Task: estimate the DFT (PBE) result for ZnSiF₆ (space group R3̄, No. 148).
Answer: unit cell volume (hexagonal axes) 289.4 Å³ and number of atoms in the cell 24

Task: estimate the r2SCAN0 result for MnI₂ (space group P3̄m1, No. 164).
Answer: unit cell volume (Z = 1) 107.6 Å³ and volume per atom 35.85 Å³